{"compound": "In1 Pt2 Sb1 Ti2", "space_group": "I4̄2d, No. 122", "method": "PET-OMat-S (machine-learned potential)", "compression modulus [GPa]": 129}
{"compound": "Cr1 Nb1 Te4", "space_group": "P2/m, No. 10", "method": "r²SCAN+rVV10", "monolayer work function [eV]": 4.85, "monolayer thickness excluding van der Waals radii [Å]": 3.52, "basal spacing of the crystal [Å]": 6.81, "minimum interlayer atom–atom distance [Å]": 3.99}
{"compound": "O6 Pb1 Sr1 Ti2", "space_group": "P4/mmm, No. 123", "system": "at the lattice parameters of BaSrTi₂O₆", "experimental value": "Pb0.5Sr0.5TiO3 (alloy): optical gap = 3.55 eV (film)", "method": "PBE0", "theoretical bandgap [eV]": 3.96}
{"compound": "IrPd", "space_group": "R-3m", "method": "DFT (r2SCAN)", "ρ [g/cm^3]": 17.16, "mean NN distance [Å]": 2.731, "a [Å]": 2.731, "lattice constant c [Å]": 13.42, "⟨dNN⟩ (Ir site, 12-fold coordination) [Å]": 2.734}
{"compound": "Au1 O1 Sc1 Y2", "space_group": "P4/mmm, No. 123", "method": "DFT (r2SCAN)", "principal component of the electric field gradient at the oxygen site [×10²¹ V/m²]": -0.08, "quadrupole asymmetry parameter for oxygen": 0.00, "O NQCC (absolute value) [MHz]": 0.048, "highest zero-field quadrupole resonance frequency of the O nuclei [MHz]": 0.014}
{"compound": "S8 Sr3 V2", "space_group": "R3̄m, No. 166", "method": "DFT (r2SCAN)", "r²SCAN energy gap without spin-orbit interaction [eV]": 1.22}
{"compound": "Sr2HfO4", "space_group": "P42/ncm", "method": "DFT (r2SCAN)", "ω_max [cm^-1]": 822, "centroid of the phonon DOS [cm^-1]": 276, "ΘD from the first moment of the phonon DOS [K]": 529, "widest phononic band gap [cm^-1]": 47, "zero-point vibrational energy (ZPVE) [meV atom⁻¹]": 51.3, "specific heat capacity at constant volume cV (T = 298 K) [J/g·K]": 0.351}
{"compound": "γ-WO₃", "system": "[010]–[001] shear strain: +4.5%", "experimental value": "unstrained WO3 (P21/c): band gap = 2.75 eV (crystalline)", "method": "hybrid DFT (HSE06)", "theoretical bandgap [eV]": 2.89}
{"compound": "Co2PdTe4", "space_group": "Fd-3m", "method": "DFT (r2SCAN)", "principal component of the electric field gradient at the cobalt site [×10²¹ V/m²]": -0.96, "quadrupole asymmetry parameter for cobalt": 0.00, "Co NQCC (absolute value) [MHz]": 9.75, "highest zero-field quadrupole resonance frequency of the Co nuclei [MHz]": 2.09, "principal component of the electric field gradient at the palladium site [×10²¹ V/m²]": 0.00, "principal component of the electric field gradient at the tellurium site [×10²¹ V/m²]": 5.80}
{"compound": "Cu1 Ni2 Ta1", "space_group": "Pmmm, No. 47", "method": "DFT (r2SCAN)", "min. optical phonon freq. at Γ (imag. as negative) [cm^-1]": 107.4}
{"compound": "Al1 Mg1 Y2", "space_group": "P4/mmm, No. 123", "system": "neutral Y antisite on the Al site (Y_Al), vs. pure elements, 32 atoms/cell", "method": "hybrid DFT (HSE06)", "remark": "doubtful: it includes the strain energy of another functional's geometry", "E_form [eV]": 1.97}
{"compound": "Bi1 La4 N1 Si1", "space_group": "Cmcm, No. 63", "method": "r²SCAN+rVV10", "net spin magnetisation including spin-orbit coupling [μB per formula unit]": 1.36}